Within EAM (force field), TiCoNiAl [F-43m] is found to have a unit cell volume (16 atoms) of 221.9 Å³.

Ba2In2MnO6 [No. 139] was studied in PBE+U, where its unit cell volume equals 354.9 Å³, its number of atoms in the cell equals 22 and its volume per atom equals 16.13 Å³.

Within r²SCAN+rVV10, LaTe2 [No. 129] is found to have a volume of the conventional unit cell (6 atoms) of 190.9 Å³.

PdTe2 [No. 205] was studied in r²SCAN, where its unit cell volume equals 296.0 Å³ and its number of atoms in the cell equals 12.

CNNb2 [No. 141] was studied in r²SCAN, where its volume of the unit cell (Z = 4) equals 176.5 Å³ and its volume per atom equals 11.03 Å³.

Within r²SCAN, β-NOTa [No. 14] is found to have a cell volume V of 128.0 Å³ and a number of atoms in the cell of 12.

NbSSe2Sn2Te3 [No. 8] was studied in r²SCAN+D3(BJ), where its volume of the unit cell (18 atoms) equals 519.6 Å³.

Within PET-OMat-S+D3(BJ) (machine-learned potential), In5P4As [Imm2] is found to have a volume of the conventional unit cell of 522.7 Å³ and a number of atoms in the cell of 20.

Within r²SCAN+rVV10, AgBa2GaO4 [No. 123] is found to have a cell volume V of 129.6 Å³ and a number of formula units Z of 1.

Within PBEsol, HfNi3PdSb4Zr2 [No. 6] is found to have a unit cell volume of 207.2 Å³, a number of formula units Z of 1 and a volume per atom of 18.84 Å³.

Within r²SCAN+rVV10, ReSe3TeW [No. 31] is found to have a unit cell volume (Z = 2) of 262.4 Å³.

Within r²SCAN+rVV10, tetragonal O3W [No. 130] is found to have a unit-cell volume of 212.7 Å³, a number of atoms in the cell of 16 and a volume per atom of 13.30 Å³.

Cd2KP2Rb [No. 164] was studied in PET-OMAD-S (machine-learned potential), where its conventional cell volume equals 170.2 Å³ and its number of formula units Z equals 1.

ordered Al0.6Ga0.4As [No. 160] was studied in PBEsol, where its volume of the conventional unit cell (hexagonal axes) equals 683.3 Å³ and its number of atoms in the cell equals 30.

nitratine (NNaO3) [No. 167] was studied in r²SCAN, where its unit cell volume (hexagonal axes) equals 361.0 Å³ and its number of atoms in the cell equals 30.

WMoSi3C5 [R3m] was studied in PBEsol, where its unit cell volume (hexagonal axes) equals 338.4 Å³ and its number of formula units Z equals 3.